BeZn3Te4 (Pmn2_1) by r2SCAN+rVV10 -> volume of the unit cell 425.0 Å³, number of atoms in the cell 16
LiMgWF6 (P-31c) by r2SCAN+U -> unit cell volume 210.1 Å³, number of formula units Z 2
GaAlGeSiAs2 (P3m1) by DFT (r2SCAN) -> unit cell volume 134.2 Å³, number of atoms in the cell 6
AuIr2La2 (Immm) by PET-OMat-S (machine-learned potential) -> cell volume V 230.4 Å³, number of atoms in the cell 10